Computed values

rock-salt LuN, p-type conduction
functional: r²SCAN + spin-orbit coupling
remark: The undoped crystal's own electrons and holes change the coefficient by 10 μV/K or more up to 10¹⁹ per cm³ at 300 K, up to 10²⁰ at 600 K and up to 10²⁰ at 900 K, and the second set's often at heavier doping and lower temperature too. Those values, of which some even have their sign reversed, hang on the gap, and on giving electrons and holes the same relaxation time. r2SCAN usually makes a gap too narrow
maximum power factor divided by relaxation time at room temperature: 9.8 ×10¹⁰ W/(m K² s)
maximum power factor divided by relaxation time at 600 K: 27 ×10¹⁰ W/(m K² s)
maximum power factor divided by relaxation time at 900 K: 54 ×10¹⁰ W/(m K² s)

ZnBe₃Te₄ (P4̄3m, No. 215), p-type conduction
functional: r²SCAN + spin-orbit coupling
maximum power factor divided by relaxation time at room temperature: 5.8 ×10¹⁰ W/(m K² s)
maximum power factor divided by relaxation time at 600 K: 17 ×10¹⁰ W/(m K² s)
maximum power factor divided by relaxation time at 900 K: 32 ×10¹⁰ W/(m K² s)

rhombohedral HoOF, n-type conduction
functional: r²SCAN + spin-orbit coupling
maximum power factor divided by relaxation time at room temperature: 19 ×10¹⁰ W/(m K² s)
maximum power factor divided by relaxation time at 600 K: 35 ×10¹⁰ W/(m K² s)
maximum power factor divided by relaxation time at 900 K: 49 ×10¹⁰ W/(m K² s)

Pu2C3-type Y₂C₃, n-type conduction
functional: HSE06 + spin-orbit coupling
maximum power factor divided by relaxation time at room temperature: 4.4 ×10¹⁰ W/(m K² s)
maximum power factor divided by relaxation time at 600 K: 10 ×10¹⁰ W/(m K² s)
maximum power factor divided by relaxation time at 900 K: 13 ×10¹⁰ W/(m K² s)

KLuS₂ (R3̄m, No. 166), n-type conduction
functional: HSE06 + spin-orbit coupling
maximum power factor divided by relaxation time at room temperature: 13 ×10¹⁰ W/(m K² s)
maximum power factor divided by relaxation time at 600 K: 35 ×10¹⁰ W/(m K² s)
maximum power factor divided by relaxation time at 900 K: 63 ×10¹⁰ W/(m K² s)

BaSc₂S₄ (Pnma, No. 62), p-type conduction
functional: r²SCAN + spin-orbit coupling
(PF/τ)_max (300 K, abs(S) ≥ 100 μV/K): 5.2 ×10¹⁰ W/(m K² s)

LaSeF (P-6m2), holes
functional: HSE06 + spin-orbit coupling
maximum power factor divided by relaxation time at room temperature: 6.0 ×10¹⁰ W/(m K² s)
maximum power factor divided by relaxation time at 600 K: 18 ×10¹⁰ W/(m K² s)
maximum power factor divided by relaxation time at 900 K: 36 ×10¹⁰ W/(m K² s)

ScTaO₄ (Pnc2, No. 30), p-type conduction
functional: r²SCAN + spin-orbit coupling
maximum power factor divided by relaxation time at room temperature: 16 ×10¹⁰ W/(m K² s)
maximum power factor divided by relaxation time at 600 K: 28 ×10¹⁰ W/(m K² s)
maximum power factor divided by relaxation time at 900 K: 33 ×10¹⁰ W/(m K² s)

langasite-type La₃Zn₃Ge₂SbO₁₄, n-type conduction
functional: HSE06 + spin-orbit coupling
maximum power factor divided by relaxation time at room temperature: 2.7 ×10¹⁰ W/(m K² s)
maximum power factor divided by relaxation time at 600 K: 7.4 ×10¹⁰ W/(m K² s)
maximum power factor divided by relaxation time at 900 K: 13 ×10¹⁰ W/(m K² s)

InSbS₄ (P2/m, No. 10), p-type conduction
functional: HSE06 + spin-orbit coupling
maximum power factor divided by relaxation time at room temperature: 8.2 ×10¹⁰ W/(m K² s)
maximum power factor divided by relaxation time at 600 K: 21 ×10¹⁰ W/(m K² s)
maximum power factor divided by relaxation time at 900 K: 41 ×10¹⁰ W/(m K² s)

chalcopyrite MgGeAs₂, p-type conduction
functional: r²SCAN + spin-orbit coupling
(PF/τ)_max (300 K, abs(S) ≥ 100 μV/K): 7.3 ×10¹⁰ W/(m K² s)

rynersonite (CaTa₂O₆), n-type conduction
functional: HSE06 + spin-orbit coupling
maximum power factor divided by relaxation time at room temperature: 8.4 ×10¹⁰ W/(m K² s)
maximum power factor divided by relaxation time at 600 K: 24 ×10¹⁰ W/(m K² s)
maximum power factor divided by relaxation time at 900 K: 38 ×10¹⁰ W/(m K² s)

Na₂TiO₃ (C2/c, No. 15), n-type conduction
functional: r²SCAN + spin-orbit coupling
maximum power factor divided by relaxation time at room temperature: 9.5 ×10¹⁰ W/(m K² s)
maximum power factor divided by relaxation time at 600 K: 15 ×10¹⁰ W/(m K² s)
maximum power factor divided by relaxation time at 900 K: 15 ×10¹⁰ W/(m K² s)

GaAlN₂ (P3m1, No. 156), p-type conduction
functional: r²SCAN + spin-orbit coupling
(PF/τ)_max (300 K, abs(S) ≥ 100 μV/K): 13 ×10¹⁰ W/(m K² s)

LaOBr (P4/nmm, No. 129), p-type conduction
functional: HSE06 + spin-orbit coupling
maximum power factor divided by relaxation time at room temperature: 12 ×10¹⁰ W/(m K² s)
maximum power factor divided by relaxation time at 600 K: 32 ×10¹⁰ W/(m K² s)
maximum power factor divided by relaxation time at 900 K: 49 ×10¹⁰ W/(m K² s)

SrVAsO₆ (P3̄1c, No. 163), n-type conduction
functional: HSE06 + spin-orbit coupling
maximum power factor divided by relaxation time at room temperature: 9.9 ×10¹⁰ W/(m K² s)
maximum power factor divided by relaxation time at 600 K: 17 ×10¹⁰ W/(m K² s)
maximum power factor divided by relaxation time at 900 K: 22 ×10¹⁰ W/(m K² s)